Q: What does DFT-HSE06 give for Mg on Ga's site next to interstitial Li in zinc-blende GaAs in F-43m (remark: shallow levels aren't counted)?
A: The lowest-energy charge state throughout the bandgap is 0 e.